MACE-MPA-0 (machine-learned potential) predicts that Ag1 Hf1 Pt1 [I4mm, No. 107] has an elastic constant C44 of 61.97 GPa and a Poisson's ratio (Hill average) of 0.345.

MACE-MPA-0 (machine-learned potential) gives Rh2 Sc1 Zr1 [P4/mmm, No. 123] an elastic constant C44 of 44.23 GPa, a Poisson's ratio (Hill average) of 0.369, a longitudinal speed of sound in a polycrystal of 4.891 km/s, a transverse speed of sound in a polycrystal of 2.231 km/s and an elastic Debye temperature of 288.7 K.